DFT results

| crystal | space group | case | method | result |
|---|---|---|---|---|
| RhTeBr | - | sulfur substituting for bromine in a sheet, 1 in 12 | HISS | calculated widest gap near the Fermi level 1.331 eV; calculated gap between filled and empty levels 1.331 eV; net spin moment of the cell 1 μB; largest spin moment on one atom 0.434 μB |
| Mn3Fe | I4/mmm | - | r²SCAN | log moment slope with log volume 0.69; hydrostatic bulk modulus 101 GPa |
| SrCaCu2Si2 | P-3m1 | - | r²SCAN | volume 21.3 Å³/atom |
| Zr6PdBi2 | P-62m | - | r²SCAN | permittivity at 633 nm (ε1) 1.2; permittivity at 633 nm (ε2) 22 |